TiWNi6 (P-6m2)
functional: r²SCAN
cell volume (8 atoms): 92.00 Å³

rock-salt chromium nitride
functional: LDA
remark: not the ground state
cell volume (8 atoms): 63.54 Å³
volume per atom: 7.942 Å³

In6GaP3Sb4 (Cm)
functional: PET-MAD-S 1.6+D3(BJ) (machine-learned potential)
cell volume (Z = 2): 818.0 Å³

FePtGa2 (P4/mmm)
functional: GGA-PBEsol
cell volume: 52.01 Å³
number of atoms in the cell: 4

titanium tin carbide (Ti2SnC) (R3m)
functional: vdW-DF2
cell volume (hexagonal axes): 192.8 Å³
number of atoms in the cell: 12
volume per atom: 16.07 Å³

CuNi2Mn3(PO4)6 (R3)
functional: r²SCAN
cell volume (hexagonal axes): 1226 Å³
number of formula units Z: 3

NbNi (P21/m)
functional: GGA-PBEsol
cell volume (Z = 2): 55.33 Å³
volume per atom: 13.83 Å³

chalcopyrite magnesium silicon arsenide (I-42d)
functional: PW91
cell volume (16 atoms): 391.7 Å³
volume per atom: 24.48 Å³

RuNiCu (P4mm)
functional: HISS
remark: doubtful
cell volume: 77.75 Å³
number of formula units Z: 2
volume per atom: 12.96 Å³

Ti3In (Pm-3n)
functional: r²SCAN
cell volume (Z = 2): 143.8 Å³

Zn2VF6 (P42/mnm)
functional: r²SCAN+U
cell volume: 213.5 Å³
number of formula units Z: 2
volume per atom: 11.86 Å³

Co3PdNi3 (I4mm)
functional: GGA-PBEsol
cell volume (Z = 2): 155.0 Å³
volume per atom: 11.07 Å³

silver (Ag) (R-3m)
functional: r²SCAN+D3(BJ)
cell volume (hexagonal axes): 152.3 Å³
number of atoms in the cell: 9
volume per atom: 16.92 Å³

CuPt-ordered InGaAs2
functional: r²SCAN+rVV10
cell volume (hexagonal axes): 303.6 Å³
number of formula units Z: 3

Zn11Pb (I41/amd)
functional: r²SCAN
cell volume (48 atoms): 766.6 Å³
volume per atom: 15.97 Å³

MoAl2 (Cmcm)
functional: r²SCAN
cell volume: 180.2 Å³
number of atoms in the cell: 12
volume per atom: 15.02 Å³